Calculated properties

Formula, Functional, "E_onset (direct absorption, α = 1/μm) [eV]", Computed absorption onset energy minus bandgap [eV], "E_onset (direct absorption, α = 10/μm) [eV]", α_direct at λ = 589 nm [per μm], Ideal PCE at 0.5 μm absorber thickness (direct transitions only) [%]
zero-dimensional perovskite Cs4SnBr6, r2SCAN+rVV10 shifted to the HSE06 gap, 4.14, 0.06, 4.25, 0.00, 0.0